Simulation summary

Crystal & Symmetry & Functional & Remark & Result \\
\hline
Mg2InAsN4 & Pmn21 & HSE06 & - & total magnetic moment 0.00 μB/formula unit \\
MoMnB2 & I41md & r2SCAN & - & net magnetic moment 2.53 μB/formula unit \\
Ni14PtAu & Amm2 & r2SCAN & - & magnetic moment per formula unit 10.69 μB \\
VRe2O9 & Cmc21 & r2SCAN+rVV10 & - & net magnetic moment per f.u. 0.00 Bohr magnetons \\
Pa2H2SeS & P-3m1 & r2SCAN & - & magnetic moment 0.00 μB per formula unit \\
ScTiRu2 & Fm-3m & r2SCAN+rVV10 & - & magnetic moment 0.00 μB per formula unit \\
KBF4 & Ama2 & PBE & - & total magnetic moment per formula unit 0.00 μB \\
CoNi3 & Pmmn & LDA & - & magnetic moment 3.47 μB/formula unit \\
Fe2In & P-3m1 & TASK & another spin order may be lower & magnetic moment 5.30 μB/formula unit \\
PtSe & P42/mmc & r2SCAN & - & total spin moment 0.00 μB/formula unit \\
RbCuTe3 & P-1 & HSE06 & - & net moment 0.00 μB/formula unit \\
CrZn12 & Im-3 & HSE06 & not the ground state & net magnetic moment 3.86 μB per formula unit \\
Na4Cd3ZnF12 & R3 & r2SCAN & - & magnetic moment per formula unit 0.00 μB \\
SrRh2O6 & P-31m & rev-vdW-DF2 & other calculations of this phase find no net moment & net moment per formula unit 2.03 μB \\
Mg8Cd7SnTe4Se12 & P1 & HSEsol & - & total spin moment 0.00 μB per formula unit \\
Mn2P2O7 & P21/c & SCAN & other calculations of this phase find no net moment & total magnetic moment 10.00 μB per formula unit \\
Ga6SbIO14F2 & C2/m & optB86b-vdW & - & M_tot 0.00 μB per formula unit \\
FeCoPt5 & R3m & PBEsol & another spin order may be lower & net magnetic moment 6.33 μB per formula unit \\
Ag2CdIn2S5 & P21 & r2SCAN & - & magnetic moment 0.00 μB per formula unit \\
Zr2Ni3Ge2Si2 & Cmce & PBE & - & M_tot 0.00 μB per formula unit \\
stannite Ag2CoSnS4 & - & HSE06 & - & magnetic moment per formula unit 0.00 μB \\
Fe3Co10Ni & P3m1 & PBE & another spin order may be lower & magnetic moment per formula unit 23.13 μB \\
Nb2FeB2 & Pmc21 & PBE & - & total spin moment 0.00 μB/formula unit \\
Mg3CoF8 & Cmmm & PBE+U & another spin order may be lower & total magnetic moment per formula unit 3.0 μB \\